Cs2FeVS4 (Fddd) by r²SCAN+rVV10 → average Bader charge of Cs 0.83 e, average Bader charge of Fe 0.94 e, average Bader charge of V 1.50 e, average Bader charge of S -1.02 e
ZnCr2O7 (P21) by DFT-r2SCAN → average Bader charge of Zn 1.48 e, average Bader charge of Cr 2.21 e, average Bader charge of O -0.84 e
Ba5CaAg4 (C2/m) by DFT-r2SCAN → average Bader charge of Ba 0.80 e, average Bader charge of Ca 1.15 e, average Bader charge of Ag -1.28 e
Sc2PdCuIn4 (Amm2) by DFT-r2SCAN → average Bader charge of Sc 1.51 e, average Bader charge of Pd -1.27 e, average Bader charge of Cu -0.78 e, average Bader charge of In -0.24 e
TbPdTl (P-62m) by DFT-r2SCAN → average Bader charge of Tb 1.58 e, average Bader charge of Pd -1.08 e, average Bader charge of Tl -0.49 e
Y5Ru2In (I4/mcm) by DFT-r2SCAN → average Bader charge of Y 1.38 e, average Bader charge of Ru -2.35 e, average Bader charge of In -2.21 e
LaMnNi3Al (P-6m2) by DFT-r2SCAN → average Bader charge of La 1.39 e, average Bader charge of Mn 0.33 e, average Bader charge of Ni -1.02 e, average Bader charge of Al 1.35 e
Ba4RhNBr2 (P2/m) by r²SCAN+rVV10 → average Bader charge of Ba 1.26 e, average Bader charge of Rh -1.52 e, average Bader charge of N -1.84 e, average Bader charge of Br -0.83 e